r2SCAN run on Mn3Ag0.75Cu0.25N [Pm-3m, cubic], substitutionally disordered alloy finished: formation enthalpy = -0.3 eV atom⁻¹
r2SCAN run on LaRhIn4 [Cmcm] finished: mean atomic volume = 24 Å3/atom
r2SCAN run on Nb2AuAl3 [P63/mmc, hexagonal] finished: density of states at the Fermi level = 0.28 per eV per atom
r2SCAN run on Ba6MgSi2 [Immm, orthorhombic] finished: mean Ba Bader volume = 40.8 Å3, mean Mg Bader volume = 69.9 Å3, mean Si Bader volume = 41.2 Å3
HSE06 run on C4H8Br2CuN2O4 [C2/c, monoclinic] finished: calculated bandgap energy = 3.0 eV
r2SCAN run on CaRu2Zn2B [P4/mmm, tetragonal] finished: ε_1 at 633 nm = 6.3, ε″(633 nm) = 9.3
HSE06 with spin–orbit coupling run on ordered Cd0.5Zn0.5Se [Cm, monoclinic], n-type carriers finished: thermoelectric power (TEP) at 600 K with doping of 1e+18 per cubic centimetre = -320 μV K⁻¹, thermoelectric power (TEP) at 600 K with doping of 1e+19 per cubic centimetre = -143 μV K⁻¹, thermoelectric power (TEP) at 600 K with doping of 1e+20 per cubic centimetre = -43 μV K⁻¹
DD-RSH-CAM run on SrSb2F12 [P-1], Cr on Sb's site finished: donor level (+/0) above E_v = 1.33 eV, donor level (+/0) below E_c = 10.22 eV, acceptor level (0/-) above E_v = 4.60 eV, acceptor level (0/-) below E_c = 6.94 eV, double acceptor level (-/2-) above E_v = 7.90 eV, double acceptor level (-/2-) below E_c = 3.65 eV